Ba3Sc2S6 (space group I4/mmm); r²SCAN+D3(BJ); volume of the unit cell (Z = 2): 601.1 Å³
Sc2Al (space group P63/mmc); r2SCAN meta-GGA; volume of the conventional unit cell (Z = 2): 127.7 Å³
GaTaSe4 (space group P2/c); r2SCAN meta-GGA; volume of the conventional unit cell (12 atoms): 305.3 Å³
V2Sb (space group Pmmn); r2SCAN meta-GGA; unit cell volume: 105.7 Å³; number of atoms in the cell: 6
SrAg2GeSi (space group I4mm); MS-PBEl; unit cell volume: 208.1 Å³; number of formula units Z: 2; volume per atom: 20.81 Å³
BaN2 (barium pernitride) (space group I4/mmm); PET-OMAD-S (machine-learned potential); volume of the unit cell: 107.6 Å³; number of atoms in the cell: 6; volume per atom: 17.94 Å³
SiBr4 (silicon tetrabromide) (space group I-43m); rev-vdW-DF2; unit cell volume (Z = 2): 390.8 Å³; volume per atom: 39.08 Å³
Ca2CoFeO5 (space group Ima2); r2SCAN meta-GGA; cell volume (36 atoms): 439.9 Å³
HfTa3NbC5 (space group I4mm); DFT (PBEsol); unit cell volume (Z = 2): 223.8 Å³
BeGa2Ti3 (space group P-3m1); r2SCAN meta-GGA; conventional cell volume (6 atoms): 88.21 Å³; volume per atom: 14.70 Å³
BeMn3Te4 (space group P-4m2); r2SCAN meta-GGA; unit cell volume (8 atoms): 233.9 Å³; volume per atom: 29.24 Å³
BaPd2P2 (space group P4/mmm); PET-OMat-S (machine-learned potential); unit cell volume: 106.6 Å³; number of formula units Z: 1
tetragonal strontium titanate (space group I4/mcm); MACE-MPA-0 (machine-learned potential); conventional cell volume (20 atoms): 245.0 Å³
AsPSe3 (space group Pnn2); r²SCAN+D4; cell volume V (20 atoms): 528.2 Å³
Zr3MoC2N2 (space group P-6m2); r²SCAN+D3(BJ)-ATM; unit cell volume (Z = 1): 93.27 Å³; volume per atom: 11.66 Å³
Ca2V2O7 (space group C2/m); r2SCAN meta-GGA; unit cell volume (22 atoms): 323.4 Å³